{"formula": "SrAlGaB₂O₇", "sg": "R3, rhombohedral", "xc": "HSE06+BSE", "ground-state direct-exciton binding energy [eV]": 1.355, "EX (lowest bright state) [eV]": 4.781, "real part of the complex refractive index at 589 nm with excitonic effects": 1.658}
{"formula": "MgSn₂S₂Se", "sg": "I4/mmm, tetragonal", "case": "with the lattice vectors of MgPb₂S₂Se", "xc": "PBE0", "median energy of optical excitations [eV]": 4.381}
{"formula": "Fr₂Hg₃I₈", "sg": "Cm, monoclinic", "xc": "r2SCAN+rVV10", "5d orbital population per Hg atom (occupied states)": 10, "mercury 5d band centre (filled states only, valence band top at zero) [eV]": -6.12, "5p orbital population per I atom (occupied states)": 5.5, "iodine 5p band centre (filled states only, valence band top at zero) [eV]": -1.28}
{"formula": "MgInF₃", "sg": "C2/m, monoclinic", "case": "free holes", "xc": "HSE06 with spin–orbit coupling", "S at carrier concentration 1e+18 cm⁻³ and T = 300 K [μV K⁻¹]": 648, "S at carrier concentration 1e+19 cm⁻³ and T = 300 K [μV K⁻¹]": 451, "S at carrier concentration 1e+20 cm⁻³ and T = 300 K [μV K⁻¹]": 257, "S at carrier concentration 1e+21 cm⁻³ and T = 300 K [μV K⁻¹]": 87}
{"formula": "PdF2", "sg": "P21/c", "xc": "r2SCAN+rVV10 shifted to the HSE06 gap", "long-wavelength index of refraction": 2.03, "ion-clamped dielectric constant": 4.11, "n at 589 nm": 2.17, "long-wavelength Δn": 0.312, "birefringence at 589 nm": 0.355, "reciprocal dispersive power": 7.3}
{"formula": "RuHBrCl6", "sg": "C2", "xc": "r2SCAN+rVV10", "Weiss temperature θW [K]": -12}
{"formula": "K₂NiSb₂", "sg": "Cmcm, orthorhombic", "xc": "r2SCAN+rVV10", "mean atoms-in-molecules (AIM) basin volume for K [Å^3]": 22.9, "mean atoms-in-molecules (AIM) basin volume for Ni [Å^3]": 17.5, "mean atoms-in-molecules (AIM) basin volume for Sb [Å^3]": 44.2}
{"formula": "K2AgPbF8", "sg": "P-1", "xc": "r2SCAN meta-GGA", "Weiss temperature θW [K]": -0.75}
{"formula": "ML SnS₂ on a Ca₂N electrode", "xc": "r2SCAN+rVV10 with HSE06 band edges", "remark": "the sheet didn't stay whole; this method failed a lab check: a barrier's change between two contacts, against spectra", "n-type Schottky barrier [eV]": 0.099, "p-type Schottky barrier [eV]": 2.364}
{"formula": "ScHfSb", "sg": "P4/nmm, tetragonal", "case": "(100) slab, outermost layer ScHfSb, subsurface ScHfSb", "xc": "r2SCAN meta-GGA", "E_surf [J/m^2]": 1.4}
{"formula": "CsK₂Cl₃", "sg": "P3̄m1, trigonal", "xc": "HSE06 hybrid DFT", "lowest optical-branch frequency at the BZ center (negative for an imaginary mode) [cm^-1]": 51.28}
{"formula": "Mg₃OsO₆", "sg": "R3̄, rhombohedral", "xc": "r2SCAN meta-GGA", "net spin moment [μ_B/atom]": 0.2}
{"formula": "Ni2CuGa", "sg": "Pmmn", "xc": "r2SCAN meta-GGA", "DOS at the Fermi level [per eV per atom]": 0.42}
{"formula": "amorphous HfSiO4", "case": "Te on Hf's site, mean over sites", "xc": "r2SCAN meta-GGA", "remark": "the same calculation in HSE06 failed its lab check; a learned potential made the glass", "(2+/1+) double donor level above the valence band [eV]": 0.47, "(1+/0) donor level above the valence band [eV]": 0.16, "acceptor ionization energy (0/1−) [eV]": 3.35, "(2+/0) transition level above the valence band [eV]": 0.32}
{"formula": "Fe2Co3PdNi2", "sg": "Cmmm", "xc": "PET-OMat-S (machine-learned potential)", "lowest optical-branch frequency at the BZ center (negative for an imaginary mode) [cm^-1]": 123.3}
{"formula": "MnNiP", "sg": "P6̄2m, hexagonal", "case": "(101̄0) slab, outermost layer Mn, subsurface P", "xc": "r2SCAN meta-GGA", "outward relaxation of surface Mn atoms relative to the slab center [angstrom]": 0.01}